DFT results

PET-MAD-S 1.6 (machine-learned potential) gives tetragonal Sr<sub>4</sub>ZnIn (P4/mmm) an elastic stiffness constant C<sub>44</sub> of 13.38 GPa, a VRH Poisson's ratio of 0.196, an isotropic aggregate V<sub>P</sub> of 3.086 km s⁻¹, a speed of sound (shear waves, polycrystal) of 1.899 km s⁻¹ and a Debye temperature Θ<sub>D</sub> from the average sound velocity of 183.4 K.
r2SCAN gives MnZn7 (Fm-3m) a modulus of rigidity of 41.6 GPa, an E of 108 GPa, a negative ratio of transverse to axial strain of 0.30, a calculated density of 7.64 g/cm³, a modulus of hydrostatic compression of 91.4 GPa and a Ranganathan–Ostoja-Starzewski anisotropy index of 0.10.
r²SCAN+rVV10 predicts that (ZnO)<sub>0.773</sub>(Ga<sub>2</sub>O<sub>3</sub>)<sub>0.16</sub>(In<sub>2</sub>O<sub>3</sub>)<sub>0.067</sub> glass (remark: a learned potential made the glass) has a mass density (ρ) of 5.660 g/cm³, an E of 93.761 GPa, a mean cation coordination number of 4.354, an average bond distance of 1.976 angstrom and a formation energy per atom of -1.711 eV atom⁻¹.
HSE06+D3(BJ) predicts that monoclinic C<sub>4</sub>Te<sub>6</sub> (P2<sub>1</sub>/c) (at 8 GPa) has a theoretical E<sub>gap</sub> of 0.00 eV.